{"compound": "Tl₃In₅Se₈", "space_group": "P422", "method": "r²SCAN", "conventional cell volume [Å³]": 459.5, "number of formula units Z": 1}
{"compound": "TiTaNi₂Si₄", "space_group": "P2/m", "method": "GGA-PBE", "unit cell volume (8 atoms) [Å³]": 110.0}
{"compound": "Hf₄GaP", "space_group": "I422", "method": "r²SCAN", "conventional cell volume [Å³]": 222.5, "number of atoms in the cell": 12}
{"compound": "KTaAs₂", "space_group": "I4̄2d", "method": "vdW-DF2", "cell volume (16 atoms) [Å³]": 571.3}
{"compound": "Ti₂MnFe", "space_group": "P4/mmm", "method": "SevenNet-l3i5 (machine-learned potential)", "volume of the unit cell [Å³]": 52.34, "number of atoms in the cell": 4}
{"compound": "cubic SrTiO₃", "space_group": "Pm3̄m", "method": "MS2", "unit cell volume [Å³]": 59.55, "number of atoms in the cell": 5}
{"compound": "Sc₂HfC₂Cl₂", "space_group": "R3̄m", "method": "r2SCAN+rVV10", "unit cell volume (hexagonal axes, 21 atoms) [Å³]": 340.2, "volume per atom [Å³]": 16.20}
{"compound": "Ba3P3O10Cl", "space_group": "Pca21", "method": "B3LYP", "cell volume V [Å³]": 1189, "number of atoms in the cell": 68}
{"compound": "HfPd₃", "space_group": "R3̄m", "method": "r2SCAN+D3(BJ)", "unit cell volume (hexagonal axes, 36 atoms) [Å³]": 559.6}
{"compound": "Cu₃PBi", "space_group": "P6̄m2", "method": "PBE+D3", "volume of the conventional unit cell [Å³]": 99.41, "number of formula units Z": 1}
{"compound": "C₁₉H₂₀Ru", "space_group": "P1̄", "method": "r2SCAN+rVV10", "cell volume V [Å³]": 674.4, "number of atoms in the cell": 80, "volume per atom [Å³]": 8.430}
{"compound": "CuZr", "space_group": "Cm", "method": "GGA-PBE", "unit cell volume [Å³]": 281.3, "number of atoms in the cell": 16, "volume per atom [Å³]": 17.58}
{"compound": "AgTaO₃", "space_group": "P1̄", "method": "r²SCAN", "volume of the unit cell (Z = 2) [Å³]": 143.0, "volume per atom [Å³]": 14.30}
{"compound": "Sc4InN5", "space_group": "R-3m", "method": "GGA-PBEsol", "unit-cell volume (hexagonal axes) [Å³]": 342.4, "number of formula units Z": 3}
{"compound": "CaMgGe", "space_group": "P4/nmm", "method": "r²SCAN", "volume of the conventional unit cell (Z = 2) [Å³]": 141.5}
{"compound": "Ti5NbO12", "space_group": "C2/m", "method": "r²SCAN", "unit cell volume (36 atoms) [Å³]": 384.1}
{"compound": "Pt4CuGa", "space_group": "C2/m", "method": "PET-MAD-S 1.6 (machine-learned potential)", "unit cell volume [Å³]": 173.3, "number of atoms in the cell": 12, "volume per atom [Å³]": 14.45}
{"compound": "BaSrIr₂Rh₄In₈", "space_group": "P2/m", "method": "HSE", "unit cell volume [Å³]": 353.7, "number of formula units Z": 1}
{"compound": "CsRbCu4F12", "space_group": "P21", "method": "r2SCAN+rVV10", "unit cell volume [Å³]": 506.5, "number of atoms in the cell": 36, "volume per atom [Å³]": 14.07}
{"compound": "InAs₂AlN₄", "space_group": "P4̄m2", "method": "GGA-PBE", "unit cell volume [Å³]": 111.6, "number of formula units Z": 1}
{"compound": "LaCuAlGa₂", "space_group": "Fmm2", "method": "MACE-MPA-0 (machine-learned potential)", "unit cell volume [Å³]": 393.6, "number of atoms in the cell": 20, "volume per atom [Å³]": 19.68}
{"compound": "H₈Fe₃P₂O₁₂", "space_group": "P2₁/c", "method": "GGA-PBEsol", "unit cell volume (Z = 2) [Å³]": 438.1}
{"compound": "cubic perovskite KTaO₃", "method": "HSE", "unit-cell volume [Å³]": 63.34, "number of atoms in the cell": 5, "volume per atom [Å³]": 12.67}
{"compound": "Y₆MgIn₃", "space_group": "P2₁/m", "method": "r²SCAN", "cell volume V [Å³]": 559.2, "number of formula units Z": 2}